| crystal | functional | remark | electron barrier [eV] | hole barrier [eV] |
|---|---|---|---|---|
| PtBi/Si(111) | r2SCAN with HSE06 band edges | this method failed its lab check | 0.61 | 0.50 |
| Pnma IrSi(011) on R3m InSe(0001) | r2SCAN+rVV10 with HSE06 band edges | this method failed a lab check: a barrier's change between two metals on one substrate | -0.20 | 1.32 |
| LaCu2/Ga2AsSb(001) | r2SCAN with HSE06 band edges | this method failed its lab check | -0.13 | 0.55 |
| Er on GaN(10-10) | r2SCAN with HSE06 band edges | this method failed its lab check; 4f levels left out | 0.66 | 2.49 |